First-principles data

According to r2SCAN+rVV10, orthorhombic C7H9FO3 [P212121] has a mean electron mass of 12.00 electron masses.

At the rev-vdW-DF2 level, the (100) surface plane of tetragonal Al2Mo2Ti [P4/mbm] (film 10.1 angstroms in thickness) shows a density of states within about 0.2 eV of the Fermi level of 0.738 states/eV per atom.

According to DFT-r2SCAN, tetragonal IrPt3Sc2Si4 [P-4m2] has a calculated band gap of 0.00 eV.

According to DFT-r2SCAN, orthorhombic AlCrS3 [Pnma] (300 K) has a median speed (heat carriers along the best direction) of 2.7 km/s and a median lifetime (heat carriers along the best direction) of 22 ps.

According to DFT-r2SCAN, monoclinic GdN4NbSi [P21/c] has a largest atomic moment of 6.88 μB, a magnetisation of 0.00 T and a lead of parallel spins over the best other order of -2 meV per magnetic atom.

According to DFT-r2SCAN, Ba3GaN3 [P63/m] (at 300 K) has a lattice thermal conductivity within one 100 nm grain (a) of 1.3 W/(m K), a lattice thermal conductivity within one 100 nm grain (b) of 1.3 W/(m K) and a lattice thermal conductivity within one 100 nm grain (c) of 2.4 W/(m K).

According to DFT-r2SCAN, Cs3SiF7 [P4/mbm] has an electron Frohlich coupling of 5.14, an electron polaron binding of 153 meV, an electron polaron mass of 1.9 m_e and a mean longitudinal polar phonon of 28 meV.

According to DFT-HSE06, NiCr2GeO6 [R3] has a calculated band gap of 4.42 eV.

At the PBEsol, with the gap widened to HSE06's level, KNdO2 [R-3m] (remark: 4f levels left out) shows an electronic permittivity with the gap widened to HSE06's of 3.4 and a static permittivity with the gap widened to HSE06's of 19.8.

According to r2SCAN+SOC, monoclinic Cs2F7KSn2 [C2/m] has a valence spin splitting of 0.00 meV, a valence spin splitting coefficient α of 0.00 eV Å, a conduction spin splitting of 0.00 meV and a conduction spin splitting coefficient α of 0.00 eV Å.

According to r2SCAN+U, rhombohedral CoF6Pd [R-3] has an elastic constant (C15) of -2.2 GPa.

At the HSE06+D3 level, orthorhombic F2O2W [Pmc21] shows an energy of formation of -2.34 eV per atom.